DFT results

When trigonal Rb2OsF6 [#164] is calculated with DFT (r2SCAN), the volume is 16.4 Å³ per atom. When monoclinic Sr3Nd2UAs6 [#12] is calculated with r²SCAN+rVV10 shifted to the HSE06 gap, the 589 nm index of refraction with vibration direction nearly normal to (001) is 3.25, the refractive index at 589 nm in a direction 3° from the a axis is 4.57 and the refractive index n along [010] at λ = 589 nm is 4.74. We ran DFT (r2SCAN) on tetragonal Ca2Ir3ZnSi4 [#115] and found that its width of the hyperbolic frequency range is 0.00 eV and its mean imaginary part of the interband dielectric function from 800 to 2500 nm is 46. We ran r²SCAN with spin–orbit coupling on electrons in Th3Sb4 [I-43d] (remark: The undoped crystal's own electrons and holes change the coefficient by 10 μV/K or more up to 10¹⁹ per cm³ at 300 K, up to 10²⁰ at 600 K and up to 10²⁰ at 900 K, and the second set's often at heavier doping and lower temperature too. Those values, of which some even have their sign reversed, hang on the gap, and on giving electrons and holes the same relaxation time. r2SCAN usually makes a gap too narrow. HSE06 gives these bands a gap of 0.07 eV) and found that its peak τ-scaled power factor σS²/τ at 600 K under the constraint abs(S) ≥ 100 μV K⁻¹ is 9.6 ×10¹⁰ W/(m K² s). When tetragonal CsSn2Br5 [#140] is calculated with r²SCAN+rVV10, the linear pressure coefficient of E_g is -92.0 meV/GPa, the calculated band gap volume deformation potential is 1.28 eV, the calculated hydrostatic deformation potential of the lowest direct gap (dE/d ln V) is 0.60 eV and the bulk modulus is 13.9 GPa. We ran r²SCAN+rVV10 on orthorhombic Pb3O(BO3)F [#57] and found that its effective mass of electrons is 0.74 m₀. We ran hybrid DFT (HSE06) on Cl on C's site next to Si on C's site in 4H-SiC [P63mc] and found that its (3+/2+) level relative to the valence band maximum is 1.85 eV, its (3+/2+) level's depth below the conduction band minimum is 1.29 eV, its (2+/+) level relative to the valence band maximum is 2.20 eV, its (2+/+) level's depth below the conduction band minimum is 0.94 eV, its (+/0) level relative to the valence band maximum is 2.59 eV and its (+/0) level's depth below the conduction band minimum is 0.55 eV. When MgF2(100) [P42/mnm] with an Al2O3(01-12) [R-3c] overlayer is calculated with r²SCAN+rVV10 with HSE06 band edges, the E_v(Al2O3) - E_v(MgF2) is 2.58 eV and the E_c(Al2O3) - E_c(MgF2) is 1.14 eV. We ran r²SCAN+rVV10 shifted to the HSE06 gap on Tl3PaV2Se6 [C2/m] and found that its calculated absorption edge offset above E_g is 0.18 eV, its lowest photon energy with direct absorption coefficient α_dir ≥ 10 μm⁻¹ is 1.89 eV, its absorption coefficient at 589 nm from direct transitions is 15 per μm and its limiting efficiency of a 0.5-micrometre-thick solar cell based on the direct absorption spectrum is 27.9 %. When monoclinic Ba2LaRhO6 [#12] is calculated with DFT (r2SCAN), the J_s is 0.15 T and the DOS spin polarization at E_F is -100 %. We ran r²SCAN with HSE06's shift on amorphous Te-Se-Si-Ge (22 at.% Se, 9 at.% Si and 7 at.% Ge, balance Te) (remark: a learned potential made the glass; this method failed a lab check: Tauc gap, between like materials) and found that its calculated E_Tauc is 0.805 eV. We ran DFT (r2SCAN) on orthorhombic KBaVO3(SeO3) [#57] and found that its ρ_calc is 3.82 g/cm³, its formation energy with respect to competing phases is 34 meV per atom and its cohesive energy is 4.98 eV per atom. When rhombohedral TlDySe2 [#166] is calculated with r²SCAN+rVV10 (remark: 4f levels left out), the E_above_hull is 0.0 meV per atom, the ρ_calc is 7.68 g/cm³ and the formation energy with SOC is -1.574 eV per atom. Experimentally, it has a density of 7.44 g/cm³ (α-NaFeO2 type, X-ray). When monoclinic SrGeS3 [#12] is calculated with r²SCAN+rVV10, the ratio of bulk modulus to shear modulus is 2.01, the longitudinal acoustic velocity is 4.40 km/s, the transverse sound velocity is 2.41 km/s, the mean sound velocity v_m is 2.68 km/s, the Debye temperature (Θ_D) is 277 K and the minimum phonon thermal conductivity is 0.62 W m⁻¹ K⁻¹. When monoclinic Hf2FeSb [#11] is calculated with DFT (r2SCAN), the volume scaling exponent of the magnetic moment is 1.67 and the bulk modulus is 119 GPa. When orthorhombic Cu2GeSe3 [Imm2] is calculated with DFT-PBEsol (remark: without LO-TO splitting), the maximum zone-center phonon frequency (no LO-TO splitting) is 263 cm-1.